Computed values

- Ca2Ti2S3O3 (space group Fmm2): BEEF-vdW (remark: doubtful: it includes the strain energy of another functional's geometry) ΔE_mix vs. I4/mcm CaTiO₃ and I4/mcm CaTiS₃ 18.55 meV/atom